First-principles data

KS₂Sb (#15) by r2SCAN+rVV10 => ρ_calc 3.26 g cm⁻³, energy relative to the most stable decomposition products -24 meV/atom, cohesive energy 3.34 eV per atom [experiment: density 3.26 g/cm³ (monoclinic, X-ray density)]
AsB₂P (#26), -1.2% equibiaxial strain in (001) by GFN1-xTB (tight binding) (remark: without LO-TO splitting) => ω_max(Γ) 775 cm-1
CaO₆V₃ (#14) by r2SCAN+U (remark: the magnetic order is undecided) => maximum local magnetic moment 1.48 Bohr magnetons, spontaneous magnetization 0.54 T, magnetic energy difference ΔE = E_other − E_FM (lowest-energy other order) -1 meV per magnetic atom
InRu₂Y₆ (011) (#71), terminated by half a layer of In, with Y beneath by DFT-r2SCAN => mean in-plane tensile surface stress 1.0 N/m